First-principles data

## Fe₂TaTi₃ (space group #123)
r2SCAN results
reflectance (450 nm): 53 %
reflectance (550 nm): 54 %
reflectance (633 nm): 56 %
reflectance (650 nm): 56 %

## Na₆Sb₄Tl (space group #15)
r2SCAN+rVV10 results
reflectance (450 nm): 41 %
reflectance (550 nm): 41 %
reflectance (633 nm): 41 %
reflectance (650 nm): 42 %

## AlCu₂MgTe₄ (space group #121)
r2SCAN+rVV10 results
reflectance (450 nm): 25 %
reflectance (550 nm): 18 %
reflectance (633 nm): 15 %
reflectance (650 nm): 14 %

## Au₅Sc₄Zn (space group #123)
r2SCAN results
reflectance (450 nm): 38 %
reflectance (550 nm): 51 %
reflectance (633 nm): 51 %
reflectance (650 nm): 52 %

## GaRh₂Y₃ (space group #123)
r2SCAN results
reflectance (450 nm): 45 %
reflectance (550 nm): 45 %
reflectance (633 nm): 52 %
reflectance (650 nm): 54 %

## LaRhSn₅ (space group #123)
r2SCAN results
reflectance (450 nm): 60 %
reflectance (550 nm): 63 %
reflectance (633 nm): 63 %
reflectance (650 nm): 62 %

## VW (space group #129)
r2SCAN results
reflectance (450 nm): 55 %
reflectance (550 nm): 55 %
reflectance (633 nm): 58 %
reflectance (650 nm): 58 %

## Pd₄SiSn₃Sr₂ (space group #115)
r2SCAN results
reflectance (450 nm): 50 %
reflectance (550 nm): 66 %
reflectance (633 nm): 72 %
reflectance (650 nm): 73 %

## Mo₂Ni₃Pt₄ (space group #12)
r2SCAN results
reflectance (450 nm): 70 %
reflectance (550 nm): 68 %
reflectance (633 nm): 65 %
reflectance (650 nm): 65 %

## ordered BaMg₀.₅Zn₀.₅ (space group #123)
r2SCAN results
reflectance (450 nm): 53 %
reflectance (550 nm): 62 %
reflectance (633 nm): 50 %
reflectance (650 nm): 48 %

## Ta2V3B2 (space group C2/m)
r2SCAN results
reflectance (450 nm): 51 %
reflectance (550 nm): 51 %
reflectance (633 nm): 53 %
reflectance (650 nm): 53 %

## SrMgAlSn2 (space group I-4m2)
r2SCAN results
reflectance (450 nm): 57 %
reflectance (550 nm): 56 %
reflectance (633 nm): 53 %
reflectance (650 nm): 53 %